{"formula": "post-perovskite magnesium metagermanate", "sg": "Cmcm, no. 63", "case": "+2.25% uniaxial strain along [010]", "observed": "unstrained MgGeO3 (phase not stated): refractive index 1.755 (at 589 nm, middle principal value)", "xc": "DFT (PBEsol)", "lowest zone-centre optic mode frequency (negative when imaginary) [1/cm]": 118.8, "one-third of the trace of the high-frequency dielectric tensor": 4.038, "direction-averaged n(0)": 2.010}
{"formula": "BaSr3Mn4O12", "sg": "R-3m, no. 166", "xc": "HSE06, on the structure from r2SCAN", "clamped-ion dielectric permittivity ε(∞)": 7.54}
{"formula": "Ba2N2H", "sg": "C2/c, no. 15", "xc": "PET-OMat-S (machine-learned potential)", "formation energy [eV per atom]": -0.6}
{"formula": "HfCu2", "sg": "I4/mmm, no. 139", "xc": "r2SCAN meta-GGA", "Hf-5d N(E_F) per eV per Hf atom": 1.03, "Cu-3d N(E_F) per eV per Cu atom": 0.10}
{"formula": "lithium tetramolybdate", "sg": "P-1, no. 2", "xc": "r2SCAN meta-GGA", "hole effective mass at 7° from the a axis [m0]": 2.4, "hole effective mass m_h* at 13° from [010] [m0]": 3.1}
{"formula": "manganese thiochromite", "sg": "C2/m, no. 12", "case": "at 300 K", "xc": "r2SCAN meta-GGA", "cubic anharmonic force as a percentage of the harmonic force at classical thermal displacements": 17, "percent of heat-carrying phonon scattering due to four-phonon processes": 7, "coherences' conductivity κ_C as a percentage of total lattice thermal conductivity": 3}
{"formula": "SrCaCu4Ge2", "sg": "P-6m2, no. 187", "xc": "r2SCAN meta-GGA", "imaginary dielectric function ε_2 (interband only) at 3 eV": 8.8, "imaginary dielectric function ε_2 (interband only) at 5 eV": 5.6}
{"formula": "AuVCl6", "sg": "P-1, no. 2", "xc": "r2SCAN+U+rVV10", "theoretical E_g^dir [eV]": 1.35}
{"formula": "alpha-V3S", "case": "at 300 K", "xc": "r2SCAN meta-GGA", "cubic anharmonic force as a percentage of the harmonic force at classical thermal displacements": 15, "percent of heat-carrying phonon scattering due to four-phonon processes": 3, "coherences' conductivity κ_C as a percentage of total lattice thermal conductivity": 3}
{"formula": "PdIn", "sg": "P6/mmm, no. 191", "xc": "CHGNet 0.3.0 (machine-learned potential)", "V/N [Å³/atom]": 21}
{"formula": "KAlTe2", "sg": "I4/mcm, no. 140", "xc": "r2SCAN+rVV10", "electron effective mass [m0]": 0.36}
{"formula": "CuAsS", "sg": "P-3m1", "case": "-2.4% biaxial strain in the (10-10) plane", "xc": "DFT-LDA", "lowest zone-centre optic mode frequency (negative when imaginary) [1/cm]": 48.23}
{"formula": "Ca2Ni3CuGa4", "sg": "P-4m2", "xc": "r2SCAN meta-GGA", "hyperbolic bandwidth [eV]": 0.00, "average interband ε₂ between 800 and 2500 nm": 42}
{"formula": "LiTl2Np3O12", "sg": "R-3m", "xc": "r2SCAN meta-GGA", "electric field gradient (EFG) V_zz at neptunium nuclei [×10²¹ V/m²]": 122, "Np quadrupolar asymmetry parameter η_Q": 0.30}
{"formula": "Ag3PuI2F6", "sg": "C2/m, no. 12", "xc": "r2SCAN meta-GGA", "formation energy [eV per atom]": -2.0}
{"formula": "C20H18Br4Cl2I2N2O2", "sg": "P-1, no. 2", "xc": "HSE06 hybrid DFT", "theoretical E_g^dir [eV]": 1.73, "theoretical band gap with SOC [eV]": 1.48, "theoretical minimum direct band gap with spin-orbit coupling [eV]": 1.50}
{"formula": "manganese(III) phosphate", "sg": "P-1, no. 2", "xc": "r2SCAN+U", "stiffness coefficient c45 [GPa]": -24.0, "stiffness coefficient c46 [GPa]": -2.9, "stiffness coefficient c56 [GPa]": -2.6}
{"formula": "Ba7SrTi8O24", "sg": "I4mm, no. 107", "case": "free holes", "xc": "r2SCAN+SOC", "max. power factor/τ (T = 300 K) [×10¹⁰ W/(m K² s)]": 13, "max. power factor/τ (T = 600 K) [×10¹⁰ W/(m K² s)]": 27, "max. power factor/τ (T = 900 K) [×10¹⁰ W/(m K² s)]": 37}
{"formula": "ScPd3/6H-SiC(0001) contact", "xc": "r2SCAN with HSE06 band edges", "remark": "this method failed its lab check", "Φ_Bn [eV]": 1.25, "Φ_Bp [eV]": 1.65}
{"formula": "Ti4CoC2", "sg": "Cmcm, no. 63", "xc": "r2SCAN meta-GGA", "plasma frequency ω_p [eV]": 2.49, "RMS Fermi velocity [×10⁵ m/s]": 2.77, "ρλ [×10⁻¹⁶ Ω m²]": 23.8, "ω_p,min [eV]": 1.67, "ħω_p (max) [eV]": 3.55, "product of resistivity and electron mean free path along the most favourable axis [×10⁻¹⁶ Ω m²]": 12.7}
{"formula": "K2NiF4-type dicalcium silicate", "observed": "Ca2SiO4 (phase not stated): density 2.97 g/cm³ (293 K, approximate)", "xc": "r2SCAN meta-GGA", "ρ_calc [g/cm^3]": 3.86, "formation energy with respect to competing phases [meV per atom]": 153, "cohesive energy [eV per atom]": 6.06}
{"formula": "KNbO3", "sg": "P4mm", "case": "+1% uniaxial strain along [001]", "observed": "unstrained KNbO3 (Amm2): electronic permittivity 4.69, refractive index 2.3, size of the birefringence 0.1478 (single crystal)", "xc": "r2SCAN meta-GGA", "lowest zone-centre optic mode frequency (negative when imaginary) [1/cm]": -95.79, "one-third of the trace of the high-frequency dielectric tensor": 4.980, "direction-averaged n(0)": 2.232, "linear birefringence (e-ray index minus o-ray index)": -0.240}
{"formula": "CsGd(CO3)2", "sg": "P-1", "xc": "r2SCAN meta-GGA", "remark": "without LO-TO splitting", "top zone-centre optical mode [1/cm]": 1595}
{"formula": "orthorhombic MgGeN2(010) covered by rhombohedral CaPtF6(01-12)", "xc": "r2SCAN+rVV10", "work of separation [J/m2]": 1.06, "shortest nearest-neighbour distance across the interface [Å]": 2.08, "dipole-induced potential shift at the interface [eV]": 0.83}
{"formula": "Zr2Ni3Si", "sg": "P6_3/mmc, no. 194", "xc": "r2SCAN meta-GGA", "average QTAIM atomic volume of Zr [Å^3]": 13.6, "average QTAIM atomic volume of Ni [Å^3]": 13.9, "average QTAIM atomic volume of Si [Å^3]": 15.1}
{"formula": "CaFeSi2O6", "sg": "C2/c, no. 15", "observed": "shear modulus 61 GPa (hedenbergite, single crystal, 298 K, isotropic aggregate value)", "xc": "LAK", "effective isotropic shear modulus μ [GPa]": 56.3, "polycrystalline Young's modulus E [GPa]": 146, "isotropic Poisson's ratio": 0.300, "C11 [GPa]": 224, "C12 [GPa]": 93.7, "C13 [GPa]": 70.2}
{"formula": "Sc5RuAl2", "sg": "Pbam, no. 55", "xc": "r2SCAN meta-GGA", "CIELAB lightness": 77, "a* value": 3, "CIE 1976 b* coordinate": 1, "chroma C*": 3}
{"formula": "PbGa2UBr8", "sg": "P2/m, no. 10", "xc": "r2SCAN+U", "average Pb Bader charge [e]": 1.23, "average Ga Bader charge [e]": 0.71, "average U Bader charge [e]": 2.24, "average Br Bader charge [e]": -0.61}
{"formula": "KBa(NH)(NH2)", "sg": "P2_1/m, no. 11", "case": "(001) facet", "xc": "r2SCAN+rVV10", "remark": "the crystal distorts in a learned potential", "surface ionization potential (semilocal DFT) [eV]": 2.21, "surface EA (semi-local DFT) [eV]": 0.77}
{"formula": "ZrTi2Ga5", "sg": "I4/mmm", "xc": "r2SCAN meta-GGA", "C_abs/V of a small sphere in water (400–700 nm) [μm²/μm³]": 10, "C_abs/V of a small sphere in water (700–1350 nm) [μm²/μm³]": 4.4}
{"formula": "MgPt6Zn5", "sg": "Immm, no. 71", "xc": "r2SCAN meta-GGA", "number of electrons in occupied 5d states per Pt atom": 9.3, "mean energy of the filled platinum 5d states measured from the Fermi level [eV]": -3.36, "number of electrons in occupied 3d states per Zn atom": 10, "mean energy of the filled zinc 3d states measured from the Fermi level [eV]": -7.38}
{"formula": "AsPO4", "sg": "Pnma, no. 62", "xc": "r2SCAN+rVV10 and r2SCAN", "dominant Raman mode frequency [1/cm]": 580, "integrated intensity of the strongest Raman line as a percentage of the total": 19, "Raman scattering efficiency of the most intense mode [×10⁻⁹ per cm per sr]": 120, "total Raman scattering efficiency S [×10⁻⁹ per cm per sr]": 640, "average electronic permittivity ε_el": 3.24}